DFT results

compound, symmetry, system, theory, result, experimental value
CaV₂O₆·4H₂O, #2, -, r2SCAN meta-GGA, energy above hull 4 meV/atom; cohesive energy 4.59 eV/atom; density 2.47 g/cm³, "density = 2.45 g/cm³ (rossite, listed as specific gravity)"
intermetallic CuCo₂Sn₂, #51, -, DFT (PBEsol), formation energy -0.12 eV per atom, -
silver iron vanadium oxide Ag₂FeV₃O₁₀, #6, -, PBE+U, largest spin moment on one atom 4.210 μB, -
intermetallic PdPtAgGa, #139, -, MACE-MPA-0 (machine-learned potential), lowest optical phonon at the zone centre (negative if imaginary) 66.53 cm⁻¹, -
MnP-type molybdenum monoarsenide, -, "+2% biaxial strain in (001), no Poisson relaxation", DFT (PBEsol), calculated band gap 0.00 eV, -
intermetallic Ba₂Mg₁₂Au₇, #174, -, r2SCAN meta-GGA, bulk modulus 56 GPa, -
rock salt magnesium selenide, #225, -, HSE06 hybrid DFT, volume 20.4 Å³ per atom, -
intermetallic La₂ScAg, #44, -, r2SCAN meta-GGA, field gradient Vzz (Sc) 3.43 ×10²¹ V/m²; field gradient's asymmetry (Sc) 0.26; quadrupole coupling size (Sc) 18.2 MHz; highest NQR line (Sc) 3.88 MHz; field gradient Vzz (Ag) 3.95 ×10²¹ V/m²; field gradient's asymmetry (Ag) 0.89, -
KAlPo2, I4/mcm, -, r²SCAN shifted to the HSE06 gap + SOC, calculated onset above band gap 0.50 eV; onset of direct absorption at 10 per μm 2.28 eV; direct absorption at 589 nm 3.7 per μm; efficiency of an ideal solar cell 0.5 μm thick by direct absorption 17.5 %, -
aluminum vanadate, #30, -, r2SCAN meta-GGA, elastic constant (C11) 441 GPa; elastic constant (C12) 150 GPa; elastic constant (C13) 131 GPa; elastic constant (C22) 349 GPa; elastic constant (C23) 142 GPa; elastic constant (C33) 315 GPa, -
θ-alumina, -, Mg_Al-N_O associate, r2SCAN meta-GGA, "lowest energy found relative to the nearest pair (charge -2, 3.5 Å apart) -0.49 eV; lowest energy found relative to the nearest pair (charge -2, 4.37 Å apart) -0.64 eV", -
intermetallic Ta₈Mn₇In₅, #47, -, r2SCAN meta-GGA, density 11.70 g/cm³; energy above competing phases 31 meV/atom; states at Fermi level 0.31 per eV per atom, -
SrPdPtBi2, P21/m, -, r²SCAN+rVV10, nearest neighbours (Pd–Bi) 2.70 Å; nearest neighbours (Pt–Bi) 2.78 Å; nearest neighbours (Sr–Pt) 3.17 Å, -
GaSbS₃, #62, -, r²SCAN+rVV10, elastic constant (C11) 32.3 GPa; elastic constant (C12) 20.0 GPa; elastic constant (C13) 7.8 GPa; elastic constant (C22) 90.4 GPa; elastic constant (C23) 10.5 GPa; elastic constant (C33) 46.1 GPa, -
CrB-type scandium monosilicide, #63, -, "MACE-MPA-0 (a learned potential that was trained on PBE), at its own relaxed structure and not DFT's", volume 18.0 Å³ per atom, -
CdInAsS, #160, Cd_In defect, r²SCAN+rVV10 with HSE06 band edges, transition level above valence band (0/-1) 0.05 eV; transition level below conduction band (0/-1) 0.87 eV, -
CaICl₂, #2, -, r²SCAN+rVV10, mean electron effective mass 1.10 electron masses, -
ScHf3Si4, Pm, -, r²SCAN with spin-orbit coupling, mean spin splitting at the Fermi level in r2SCAN 45 meV, -
CaVO₂H, #123, -, DFT (PBEsol), calculated band gap 0.00 eV, -
barium platinum oxide Ba₂Pt₃O₈, #12, "(110) surface, terminated by O over O and Ba, from the bulk band edges", r2SCAN meta-GGA, surface electron affinity 2.82 eV, -
Fe₂VO₃(PO₄), #8, -, HSE06 hybrid DFT, sizes of the largest moments within atomic spheres (Fe) 3.45 μB; sizes of the largest moments within atomic spheres (V) 0.11 μB, -
barium zinc tin fluoride BaZnSnF₆, #143, -, r2SCAN meta-GGA, elastic constant (C11) 89.2 GPa; elastic constant (C12) 44.1 GPa; elastic constant (C13) 33.3 GPa; elastic constant (C33) 57.8 GPa; elastic constant (C44) 25.4 GPa; elastic constant (C14) 0.1 GPa, -
strontium gallium hydride SrGa₂H₂, #164, -, r2SCAN meta-GGA, absorption of a small sphere in water (400 to 700 nm) 8.8 μm²/μm³; absorption of a small sphere in water (700 to 1350 nm) 1.7 μm²/μm³, -
Ta₃N₅ (001) on a cubic LaAlO₃ (110) substrate, -, -, r²SCAN+rVV10 with HSE06 band edges, valence offset (film less substrate) 2.11 eV; conduction offset (film less substrate) -0.521 eV, -